With r2SCAN+D4, we obtain for (N3S4)(NO3) in Cm, #8 a total magnetic moment of 0.00 μB/formula unit. With r²SCAN, we obtain for CaLa2Rh4Ge3 in P-4m2, #115 a total magnetic moment of 0.00 μB/formula unit. Calculations on Mg2Sc2O5 in P-1 with r²SCAN yield a total magnetic moment of 0.00 μB/formula unit. Calculations on NaMn2Mo2O10H3 in C2/m with r2SCAN+U yield a total magnetic moment of 0.00 μB/formula unit. Calculations on EuAu3Ge in P4/nmm, #129 with PBE+U yield a total magnetic moment of 0.00 μB/formula unit. Calculations on ScNb2AlC2 in P63/mmc, #194 with r²SCAN yield a total magnetic moment of 0.00 μB/formula unit. Calculations on Cd2WVN4 in P-6m2 with GGA-PBEsol yield a total magnetic moment of 0.44 μB/formula unit. Calculations on Ni2Mn3O8 in C2/m with r2SCAN+U yield a total magnetic moment of 5.00 μB/formula unit. Calculations on NbGa3 in I4/mmm with r²SCAN yield a total magnetic moment of 0.00 μB/formula unit. With r²SCAN, we obtain for hexagonal SrAl2O4 in P6322, #182 a total magnetic moment of 0.00 μB/formula unit. Calculations on Fe4Ir in R-3m, #166 with r2SCAN+rVV10 yield a total magnetic moment of 12.1 μB/formula unit. Calculations on Na5Bi4S9 in I4/mmm, #139 with r2SCAN+rVV10 yield a total magnetic moment of 0.00 μB/formula unit. Calculations on KSrCuF6 in P312, #149 with r²SCAN yield a total magnetic moment of 0.00 μB/formula unit. Calculations on Cd3MnTe4 in Pmm2, #25 with B3LYP yield a total magnetic moment of 0.00 μB/formula unit. With r²SCAN, we obtain for Tm6Ni16Si7 in Fm-3m, #225 (remark: 4f moments left out) a total magnetic moment of 0.00 μB/formula unit. Calculations on La4GeSbTe2 in P2/m with r2SCAN+rVV10 yield a total magnetic moment of 0.00 μB/formula unit.